When Sn$_3$Zr$_2$SSe$_9$ (space group #156) (+1.5% uniaxial deformation along [11-20]) is calculated with HSE06+D3, the mean transverse strain is -0.342 %.

We ran DFT (r2SCAN) on ZnSnSb2 (space group I-42d) (-3% uniaxial strain along [110]) and found that its mean transverse strain is 0.745 %.